First-principles data

Ca3MgO4 (Pmmm), (001) surface, ending in half a plane of CaO over Ca, from the bulk band edges by DFT-r2SCAN => surface electron affinity -0.2 eV
TiRe(100)/LaCuO2(01-12) interface by r²SCAN+rVV10 => shortest distance across 1.92 Å, interface dipole 1.52 eV
Ti3SbTe3 (P63/m), 121Sb Mössbauer spectrum by r²SCAN+rVV10 => isomer shift against InSb (Sb) 1.08 mm/s, quadrupole coupling (Sb) -1.26 mm/s, field gradient Vzz (Sb) 2.87 ×10²¹ V/m², field gradient's asymmetry (Sb) 0.27
interface of In0.0625Al0.8125Ga0.125P with AlP (substrate: GaP(110)) by HSE06 + spin-orbit coupling => electron barrier from the first layer into the second -0.082 eV, hole barrier from the first layer into the second 0.159 eV, computed first layer's gap 2.116 eV, computed second layer's gap 2.193 eV
Mn2Fe4Ga2C (P4/mmm) by DFT-r2SCAN => states at the Fermi level 0.50 per eV per atom
Sr2BN2Br (R-3m) by DFT-r2SCAN => field gradient Vzz (Sr) 9.76 ×10²¹ V/m², field gradient's asymmetry (Sr) 0.00, quadrupole coupling size (Sr) 72.0 MHz, highest NQR line (Sr) 12.0 MHz, field gradient Vzz (B) -3.55 ×10²¹ V/m², field gradient's asymmetry (B) 0.00
Cu2ZnSnSe2S2 (Fmm2), N(i) center by r²SCAN, against HSE06's band edges => defect's donor level, below the conduction-band bottom 0.62 eV, defect's deepest level, from the nearer band edge 0.21 eV
TlMnGe2Br8 (P-1) by r²SCAN+U+rVV10 => electrons per atom (filled shells, Tl 6s) 2.0, band centre from the valence band top (filled shells, Tl 6s) -3.78 eV, electrons per atom (filled shells, Tl 6p) 0.7, electrons per atom (filled shells, Mn 3d) 5.2, band centre from the valence band top (filled shells, Mn 3d) -4.25 eV, electrons per atom (filled shells, Ge 4s) 1.9
CaZnFe(AsO4)2(O2) (P-1), (001) surface, ending in half a plane of CaO2 over As by r²SCAN+U => moment within spheres of topmost atoms (O) 0.01 μB, moment within spheres of topmost atoms (Fe) 3.91 μB
glassy Se48Ge25In16Sb11 by r²SCAN+rVV10 (remark: a learned potential made the glass) => mean Born charge (Ge) 1.90 e, mean Born charge (In) 3.22 e, mean Born charge (Sb) 1.04 e, mean Born charge (Se) -2.34 e
Sr3Ag2Ge4 (C2/m) by DFT-r2SCAN => electrons per atom (filled shells, Ag 4d) 9.8, band centre from the Fermi level (filled shells, Ag 4d) -5.22 eV, electrons per atom (filled shells, Ge 4s) 1.6, band centre from the Fermi level (filled shells, Ge 4s) -8.47 eV, electrons per atom (filled shells, Ge 4p) 3.5, band centre from the Fermi level (filled shells, Ge 4p) -2.34 eV
SrPdTeO6 (P312), mobile electrons by HSE06 + spin-orbit coupling => Seebeck coefficient at 300 K (doping 1e+18 per cm³) -682 μV/K, Seebeck coefficient at 300 K (doping 1e+19 per cm³) -484 μV/K, Seebeck coefficient at 300 K (doping 1e+20 per cm³) -290 μV/K, Seebeck coefficient at 300 K (doping 1e+21 per cm³) -124 μV/K